Computed values

Ba2Lu2O5 (P4/mmm) / HSE06 / computed lowest direct band-gap energy E_dir: 3.443 eV
Ca3Ga3Ge2SbO14 (P321) / HSE06 / computed lowest direct band-gap energy E_dir: 5.212 eV